Calculated properties

Within PET-OMAD-S+D3(BJ) (machine-learned potential), Ga₈Te₅S₃ in Pm, #6 is found to have a unit cell volume of 403.4 Å³ and a number of formula units Z of 1.
Within PBEsol, In₂Ga₂N₃Sb in Amm2, #38 is found to have a unit cell volume of 275.4 Å³, a number of formula units Z of 2 and a volume per atom of 17.21 Å³.
MgCd2Zn3O6 in P31m was studied in LDA, where its unit cell volume (12 atoms) equals 154.3 Å³.
Within r2SCAN+rVV10, CsTi₂Bi₂O in P4/mmm, #123 is found to have a unit cell volume (6 atoms) of 155.3 Å³.
cubic BaTiO3 in Pm-3m was studied in r2SCAN0, where its unit cell volume (Z = 1) equals 62.40 Å³.
KMnAlO4 in P2/m was studied in r2SCAN+U, where its unit cell volume equals 87.99 Å³, its number of formula units Z equals 1 and its volume per atom equals 12.57 Å³.
trigonal tellurium was studied in CHGNet 0.3.0 (machine-learned potential) (remark: doubtful: it relaxed to a cell whose proportions differ from the given one's by over 8%), where its unit cell volume equals 114.8 Å³ and its number of atoms in the cell equals 3.
CoNiCuAl in F4̄3m, #216 was studied in r²SCAN (remark: not the ground state; doubtful), where its unit cell volume equals 186.8 Å³, its number of formula units Z equals 4 and its volume per atom equals 11.67 Å³.
Co₂TeO₆ in P312, #149 was studied in r2SCAN+U, where its unit cell volume (Z = 1) equals 90.72 Å³.
Within LDA, AuScS₂ in R3̄m, #166 is found to have a unit cell volume (hexagonal axes) of 255.7 Å³ and a number of atoms in the cell of 12.
bismuth nickel oxide (BiNiO₃) in R3̄c, #167 was studied in r²SCAN, where its unit cell volume (hexagonal axes) equals 329.3 Å³ and its number of atoms in the cell equals 30.
Within r²SCAN, KHS₃ in P2₁, #4 is found to have a unit cell volume of 231.0 Å³ and a number of atoms in the cell of 10.
Within r²SCAN, TlCu2O2 in Imma is found to have a unit cell volume (20 atoms) of 300.4 Å³ and a volume per atom of 15.02 Å³.
Within BLYP, Ga₂AlSb₃ in P3m1, #156 is found to have a unit cell volume (Z = 2) of 384.6 Å³.
Within r2SCAN+U, ZnIn₂CrF₆ in I4/mmm, #139 is found to have a unit cell volume (20 atoms) of 294.6 Å³.
Zr₂PCl₂ in R3̄m, #166 was studied in r2SCAN+rVV10, where its unit cell volume (hexagonal axes, Z = 3) equals 320.6 Å³.
GeSi₂O₆ in C2, #5 was studied in rigid-ion Morse (force field), where its unit cell volume equals 247.2 Å³, its number of formula units Z equals 2 and its volume per atom equals 13.74 Å³.
Mn5S8 in C2/m was studied in r2SCAN+rVV10, where its unit cell volume (Z = 2) equals 471.6 Å³.
SnP₂ in Pa3̄, #205 was studied in revTPSS, where its unit cell volume equals 251.2 Å³ and its number of atoms in the cell equals 12.
CdSnO2 in P4mm was studied in vdW-DF-cx (remark: doubtful: it relaxed to a cell whose proportions differ from the given one's by over 8%), where its unit cell volume (4 atoms) equals 65.66 Å³.
Na₂LiNp₃S₆ in C2/m, #12 was studied in r²SCAN, where its unit cell volume equals 561.4 Å³ and its number of formula units Z equals 2.
LiIn2TiCl6 in P-1 was studied in r2SCAN+U, where its unit cell volume equals 245.2 Å³, its number of formula units Z equals 1 and its volume per atom equals 24.52 Å³.
AlVO(BO₃) in P2₁/c, #14 was studied in r2SCAN+U, where its unit cell volume (56 atoms) equals 511.8 Å³.
lanthanum oxide iodide (LaOI) in P4/nmm, #129 was studied in PBE+D3(BJ), where its unit cell volume equals 153.9 Å³ and its number of atoms in the cell equals 6.